Computed values

Formula & Symmetry & Case & Theory & Remark & Result & measured \\
\hline
titanium silicon carbide (0001) on top of tungsten diphosphide (010) & - & - & r2SCAN+rVV10 & - & interfacial work of separation 3.58 J/m²; shortest interfacial contact distance 2.29 Å; contact potential difference -0.20 eV & - \\
rhombohedral RbBa$_2$Mg$_2$F$_9$ & R3m & - & DFT-r2SCAN & - & m* of holes parallel to the (001) plane 8.3 m_e; hole effective mass along the c axis 9.6 m_e & - \\
orthorhombic Zr$_4$Ti$_2$BSb$_2$ & Amm2 & (100) in-plane biaxial strain of +2%, no out-of-plane cell relaxation & DFT-PBEsol & - & electronic density of states near the Fermi level (within about 0.2 eV) 0.429 states/eV per atom; energy relative to the unstrained structure 13.79 meV per atom; half-trace of the in-plane stress tensor (compression negative) 5.672 GPa & - \\
tetragonal Cu$_4$Bi & I4/m & - & MACE-MPA-0 (machine-learned potential) & - & lowest zone-centre optic mode frequency (negative when imaginary) 83.36 cm-1 & - \\
monoclinic InTe$_2$Se & P2$_1$/m & - & r2SCAN+rVV10 & - & E$_{exf}$ per unit area 25.6 meV Å⁻²; layer exfoliation energy (ΔE$_{exf}$) 60 meV per atom; Fermi-level DOS of the isolated layer 0.18 per eV per atom; work function of the layer 4.79 eV; layer thickness between outermost atomic planes 9.09 Å & - \\
HfNbC2 & R-3m & - & DFT-r2SCAN & - & unscreened Drude plasma energy 5.85 eV; lowest of the three principal unscreened plasma energies 5.78 eV; first (lowest) plasmon energy 17.80 eV; absorptance averaged over the solar spectrum in the opaque limit 48 %; luminous transmittance of a 10 nm thick film 51 %; energy width ΔE of the hyperbolic window 0.00 eV & - \\
cinnabar-type HgSe & - & - & PBE0@PBE & - & theoretical electronic band gap 1.97 eV & HgSe (F-43m): band gap = 0.0 eV (zero-gap material) \\
hexagonal SrLa$_2$In$_6$ & P6/mmm & - & DFT-r2SCAN & - & worst-axis ρ$_{0λ}$ 23.2 ×10⁻¹⁶ Ω m² & - \\
triclinic Y$_4$Hf$_3$O$_{12}$ & P$\bar{1}$ & substitutional Zr impurity at the Y site, Wyckoff position 2i (0.11, 0.13, 0.4) & r2SCAN with HSE06 band edges & further charges may be stable & E(+/0) - E$_{VBM}$ 5.23 eV; E$_{CBM}$ - E(+/0) 0.89 eV & - \\
trigonal Ti$_2$Zn$_2$N & P$\bar{3}$m1 & - & DFT-r2SCAN & - & surface energy weighted by Wulff facet area fractions 1.51 J/m²; dominant facet family's share of the equilibrium crystal shape (ECS) area 46 %; flatness of the equilibrium crystal shape 1.12; elongation of the Wulff shape 1; sphericity of the Wulff shape 0.88; formation energy E$_f$ of 5 nm NPs -0.766 eV/atom & - \\
monoclinic ordered Sr$_{1.25}$Ca$_{0.75}$Si & Pm & - & DFT-r2SCAN & - & C44 24.2 GPa; C55 21.7 GPa; C66 30.1 GPa; C15 1.1 GPa; C25 1.0 GPa; C35 -0.6 GPa & - \\
orthorhombic Sr$_2$ScGaO$_5$ & - & substitutional Ni impurity at the Sc site & r2SCAN with HSE06 band edges & - & no-phonon line energy for electron trapping by the defect in charge state 0 2.41 eV; lattice relaxation energy for electron capture by the 0 charge state 1.08 eV; ⟨ħω⟩ (e⁻ capture, initial q = 0) 74 meV; Huang–Rhys factor S (lower bound, electron capture, q = 0) 14.6; classical energy barrier to non-radiative electron capture by the defect in charge state 0 0.42 eV; photoluminescence peak energy for radiative recombination of a conduction-band electron with the defect in charge state 0 1.34 eV & - \\
tetragonal HfGeTe & P4/nmm & mobile holes (h⁺) & r2SCAN + SOC & The undoped crystal's own electrons and holes change the coefficient by 10 μV/K or more up to 10²¹ per cm³ at 300 K, up to 10²¹ at 600 K and up to 10²¹ at 900 K, and the second set's often at heavier doping and lower temperature too. Those values, of which some even have their sign reversed, hang on the overlap, and on giving electrons and holes the same relaxation time. r2SCAN can close a real gap. HSE06 gives these bands no gap & maximum power factor per unit relaxation time (PF/τ) at 900 K 1.9 ×10¹⁰ W/(m K² s) & - \\
cubic Fe$_3$Pt & Pm$\bar{3}$n & - & DFT-r2SCAN & - & fractional change in magnetic moment per fractional change in volume 0.43; bulk modulus 192 GPa & - \\
magnesium germanium phosphide (110) covered by Si$_3$Ge (112) [diamond structure (110)] & - & - & r2SCAN+rVV10 with HSE06 band edges & not checked against measurements & E$_v$(Si$_3$Ge) - E$_v$(MgGeP$_2$) 1.03 eV; E$_c$(Si$_3$Ge) - E$_c$(MgGeP$_2$) -0.23 eV & - \\
orthorhombic CsTbZnSe$_3$ & Cmcm & Zn on the Tb site & r2SCAN+rVV10 with HSE06 band edges & - & 300 K emission peak width (FWHM) for capture of a CBM electron by the 0 charge state 0.50 eV & - \\
hexagonal FrScTe$_2$ & P6$_3$/mmc & - & DFT-r2SCAN & - & direction-averaged hole mass m$_h$ (harmonic mean) 0.384 m_e & - \\
Sc3SnC & Pm-3m & - & DFT-r2SCAN & - & interband part of Im ε(ω) at a photon energy of 0.5 eV 0.00; interband part of Im ε(ω) at a photon energy of 0.75 eV 0.05; interband part of Im ε(ω) at a photon energy of 1 eV 3.1; interband part of Im ε(ω) at a photon energy of 1.25 eV 14; interband part of Im ε(ω) at a photon energy of 1.5 eV 18; interband part of Im ε(ω) at a photon energy of 2 eV 18 & - \\
Pt$_3$Ag$_2$ & - & (0001)-oriented slab, about 12 Å thick, with copper in place of the outermost platinum & DFT-PBEsol & doubtful & WF 4.76 eV & - \\
orthorhombic SrPtGeSi & Cmcm & - & DFT-HSE06 & - & theoretical electronic band gap 0.00 eV & - \\
rhombohedral K$_2$SrCr$_2$O$_8$ & R$\bar{3}$m & - & DSH & - & theoretical largest gap near E$_F$ 6.470 eV; theoretical HOMO-LUMO energy gap ΔE$_{HL}$ 6.470 eV & - \\
monoclinic Pt$_2$Ag$_3$Zn$_4$ & C2/m & - & DFT-r2SCAN & - & Fermi-level density of states 0.24 per eV per atom & - \\
monoclinic CaNbF$_6$ & C2 & - & DFT-HSE06 & - & magnitude of the largest Nb magnetic moment within atomic spheres 0.50 μB & - \\
monoclinic NaYMgWO$_6$ & P2$_1$ & conduction-band electrons & HSE06 + SOC & The electrons are so heavy that they may hop rather than move in bands, which the calculation assumes & maximum power factor per unit relaxation time (PF/τ) at 300 K 7.3 ×10¹⁰ W/(m K² s); maximum power factor per unit relaxation time (PF/τ) at 600 K 11 ×10¹⁰ W/(m K² s); maximum power factor per unit relaxation time (PF/τ) at 900 K 11 ×10¹⁰ W/(m K² s) & - \\
CsYSeS & P63mc & - & r2SCAN+rVV10 & - & atomic volume 30.2 A^3/atom & - \\
amorphous Sb34Ge5Se56S5 & - & - & r2SCAN+rVV10 & a learned potential made the glass & ρ 4.97 g/cm³ & - \\
Ti2CoAl3 & P4/mmm & - & WC & - & electronic density of states near the Fermi level (within about 0.2 eV) 0.785 states/eV per atom & - \\
monoclinic Ba$_2$TiS$_4$ & P2$_1$/m & S vacancy, 4f site at (-0.01, 0.01, 0.72), at the chemical potential limit giving the lowest defect formation energy & r2SCAN+rVV10 with HSE06 band edges & further charges may be stable & defect formation energy at the valence band maximum (q = +2) -1.26 eV; defect formation energy at the valence band maximum (q = +1) 0.27 eV; defect formation energy at the valence band maximum (q = 0) 2.76 eV & - \\
68.4SiO$_2$–19.1B$_2$O$_3$–12.5P$_2$O$_5$ glass (mol%) & - & - & r2SCAN+rVV10 & a learned potential made the glass & glass-limit thermal conductivity at 300 K from Cahill's formula 1.0 W/(m·K); high-temperature limit of the Cahill-Pohl minimum thermal conductivity 1.1 W/(m·K); longitudinal sound velocity 5.30 km s⁻¹; shear wave velocity 3.19 km s⁻¹ & - \\
SbTe2Se3 & Pm & - & DFT-HSE06 & doubtful: it relaxed to a cell whose proportions differ from the given one's by over 8% & atomic volume 29.2 A^3/atom & - \\
triclinic ZnInAlTe$_2$Se$_2$ & P1 & absolute temperature 300 K & r2SCAN+rVV10 & - & phonon frequency at which cumulative κ$_{lat}$ reaches 50% of the total 33 cm-1; phonon frequency at which cumulative κ$_{lat}$ reaches 90% of the total 66 cm-1 & - \\
hexagonal close-packed Ir & - & - & DFT-r2SCAN & - & Ir–Ir nearest-neighbor distance 2.72 Å & - \\